First-principles data

Sc₉Al (P6̄m2, hexagonal) | r2SCAN meta-GGA (remark: the magnetic order is undecided) | net magnetisation: 5.94 μB per formula unit
Rb₂FeO₄ (Pnma, orthorhombic) | r2SCAN meta-GGA | net magnetic moment: 0.00 μB/formula unit
La₂Co₅NiCu₄ (Cmmm, orthorhombic) | GGA-PBEsol (remark: another spin order may be lower) | total magnetic moment: 5.60 μB/formula unit
MnRuO₃(SO₄) (C222₁, orthorhombic) | r2SCAN+U+rVV10 | total magnetic moment: 0.00 μB/formula unit
NiCo₃O₈ (R3̄m, rhombohedral) | r2SCAN+U+rVV10 | net moment per formula unit: 0.00 μB
perovskite YCrO₃ | GGA-PBE (remark: not the ground state) | total magnetic moment: 3.0 μB/formula unit
Fe₆SnSi (P4/mmm, tetragonal) | DFT-LDA | magnetic moment per formula unit: 10.37 μB
Cs2NaWBr6 (Fm-3m) | r2SCAN+rVV10 | net magnetisation per formula unit: 0.00 μ_B
Li₂TcCl₆ (Cmmm, orthorhombic) | r2SCAN+rVV10 | total magnetic moment per formula unit: 3.00 μB
Co₃AlCu₂ (Amm2, orthorhombic) | GGA-PBEsol (remark: another spin order may be lower) | net magnetic moment: 3.97 μB/formula unit
BaSr2CuF8 (P-1) | r2SCAN meta-GGA | total spin moment: 1.00 μB/formula unit
MnCo₄Al₅ (P4/mmm, tetragonal) | r2SCAN meta-GGA | total magnetic moment: 0.00 μB per formula unit
Mn3CuC (Pm-3m) | GGA-PBE | net magnetisation per formula unit: 7.99 μ_B
UFe5Si3 (P4/mmm) | GGA-PBEsol (remark: doubtful; another spin order may be lower) | magnetic moment per formula unit: 2.74 μB
TiCo₃Al₂ (P4/mmm, tetragonal) | BLYP | net moment: 0.44 μB/formula unit
Fe₂CoNi (P2/m, monoclinic) | r2SCAN meta-GGA | magnetic moment per formula unit: 8.19 μB
Ba2InO3Cl (P4/nmm) | GGA-PBE | net magnetic moment: 0.00 μB per formula unit
ZnTiN₂ (Pna2₁, orthorhombic) | HSE06 hybrid DFT | magnetic moment per formula unit: 0.00 μB
LiSc₂Cr₃O₆(CO₃)₂ (P1̄, triclinic) | r2SCAN meta-GGA (remark: the magnetic order is undecided) | magnetic moment: 0.00 μB per formula unit
CaMn₂SnO₆ (Amm2, orthorhombic) | r2SCAN meta-GGA (remark: another spin order may be lower) | magnetic moment: 7.14 μB/formula unit
Mn2Co3Au3 (Pmmm) | r2SCAN meta-GGA (remark: another spin order may be lower) | net magnetic moment: 13.46 μB/formula unit
Fe₃GaO₆ (Pna2₁, orthorhombic) | HSE06 hybrid DFT | total spin moment per formula unit: 5.0 μB
MnFeAl (P4/nmm, tetragonal) | vdW-DF (remark: other calculations of this phase find no net moment) | net magnetisation per formula unit: 1.81 μ_B
C₁₂H₈MnN₂Se₃Sn (P1̄, triclinic) | r2SCAN+rVV10 | total spin moment: 0.00 μB per formula unit
Nd₅Ga₂ (C2/c, monoclinic) | r2SCAN meta-GGA (remark: 4f moments left out) | net magnetic moment: 2.92 μB/formula unit
ε-FeSi (P2₁3, cubic) | DFT-LDA | magnetic moment: 0.00 μB/formula unit
Ca₂Si (Fm3̄m, cubic) | r2SCAN meta-GGA | total spin moment: 0.00 μB/formula unit
VNbO4 (I-4m2) | HSEsol (remark: another spin order may be lower) | net magnetic moment: 2.00 μB/formula unit
HfMnIrRh (F4̄3m, cubic) | PBEsol+SOC | magnetic moment: 4.77 μB per formula unit
Li₂V₅Os (P4̄m2, tetragonal) | r2SCAN meta-GGA | total spin moment: 0.00 μB/formula unit
Pb₃Bi (Pmm2, orthorhombic) | r2SCAN meta-GGA | total spin moment: 0.00 μB per formula unit
MnP-type RhSb | r2SCAN meta-GGA | net magnetisation per formula unit: 0.00 μ_B